Formula	Space group	Theory	Result
Ga4Al2Sb2PN3	Pm	DFT-PBEsol	cell volume V 218.3 Å³; number of formula units Z 1; volume per atom 18.19 Å³
Y$_2$TiHf$_3$Ir$_6$	Immm, No. 71	rVV10+SOC	unit cell volume 440.4 Å³; number of atoms in the cell 24
In$_2$PCl	P$\bar{6}$m2, No. 187	DFT (LDA)	unit cell volume (Z = 2) 254.7 Å³; volume per atom 31.83 Å³
GeZrO3	P4mm	AM05	cell volume (5 atoms) 69.62 Å³
Hf$_4$WC$_2$N$_3$	I4mm, No. 107	OFR2	unit-cell volume 227.6 Å³; number of formula units Z 2
Ba$_5$SnS$_6$	C2/m, No. 12	DFT-r2SCAN	unit cell volume 762.9 Å³; number of formula units Z 2; volume per atom 31.79 Å³
TlNb$_6$Se$_8$	P$\bar{3}$, No. 147	DFT-r2SCAN	unit cell volume (15 atoms) 312.3 Å³; volume per atom 20.82 Å³
wurtzite ZnTe	-	DFT-PBEsol	volume of the conventional unit cell 111.7 Å³; number of atoms in the cell 4
Li$_2$Ca$_5$As$_2$S$_3$	R$\bar{3}$m, No. 166	r2SCAN+rVV10	conventional cell volume (hexagonal axes) 780.1 Å³; number of atoms in the cell 36; volume per atom 21.67 Å³
Rb$_2$FeCrF$_6$	I4/mmm, No. 139	r2SCAN+U	volume of the unit cell (Z = 2) 301.8 Å³
LuY$_2$Cu	P4/mmm, No. 123	DFT (LDA)	unit cell volume 94.41 Å³; number of formula units Z 1
Li$_2$MgZrSe$_2$S$_2$	P2/m, No. 10	PET-MAD-S 1.6 (machine-learned potential)	unit cell volume 154.4 Å³; number of atoms in the cell 8